compound; functional; result
delafossite PtCoO₂(0001)/TiO₂(101) [I4₁/amd] interface; r²SCAN+rVV10; "shortest film–substrate distance 1.95 Å; interface dipole potential -0.415 eV"
TiSi₂(001) [Fddd]/α-GaGeTe(0001) interface; r²SCAN+rVV10; "shortest film–substrate distance 3.04 Å; interface dipole potential -0.240 eV"
P63/mmc Zr2InN(0001) on R-3c Ga2O3(0001); r²SCAN+rVV10; "shortest film–substrate distance 2.10 Å; interface dipole potential 0.691 eV"
Pm-3m NdB6(111) on P4/nmm LaOF(100); r²SCAN+rVV10; "shortest film–substrate distance 2.32 Å; interface dipole potential 1.94 eV"
cubic TiC(100)/tetragonal AlInP₂(100) [zincblende (110)] interface; r²SCAN+rVV10; "shortest film–substrate distance 1.81 Å; interface dipole potential 0.132 eV"
TiSi₂(010) [Cmcm]/monoclinic ScAl₃N₄(010) [wurtzite (11-20)] interface; r²SCAN+rVV10; shortest film–substrate distance 1.81 Å
full-Heusler Co₂MnAl(110)/tetragonal AlInAs₂(100) [zincblende (110)] interface; r²SCAN+rVV10; "shortest film–substrate distance 2.39 Å; interface dipole potential 0.17 eV"
cubic Cu₃TaSe₄(110)/cubic MgAl₂O₄(110) interface; r²SCAN+rVV10; shortest film–substrate distance 2.03 Å
SiC(100) [F4̄3m]/cubic SrTiO₃(100) interface, fit 2; r²SCAN+rVV10; shortest film–substrate distance 1.66 Å
cubic Ni₃Ge(100)/tetragonal Bi₂O₂Se(112) interface; r²SCAN+rVV10; shortest film–substrate distance 1.98 Å
Pnma Co2Si(101) on R-3m GeSb2Te4(0001); r²SCAN+rVV10; "shortest film–substrate distance 2.41 Å; interface dipole potential 0.44 eV"
B2 TmTl(111)/monoclinic ZrO₂(110) interface; r²SCAN+rVV10; "shortest film–substrate distance 2.12 Å; interface dipole potential 0.668 eV"
face-centered cubic Pb(100)/ferroelectric orthorhombic HfO₂(100) interface; r²SCAN+rVV10; "shortest film–substrate distance 2.92 Å; interface dipole potential -0.642 eV"
P63/mmc Ti2AlN(0001) on P-4m2 Si3Ge(112) [diamond structure (110)]; r²SCAN+rVV10; "shortest film–substrate distance 2.47 Å; interface dipole potential 0.13 eV"
monoclinic TaSb₂(101̄)/cubic Rb₂TeCl₆(111) interface; r²SCAN+rVV10; "shortest film–substrate distance 3.58 Å; interface dipole potential 0.175 eV"
cubic TaIr₃(110)/cubic RuSi(110) interface; r²SCAN+rVV10; "shortest film–substrate distance 2.41 Å; interface dipole potential -0.58 eV"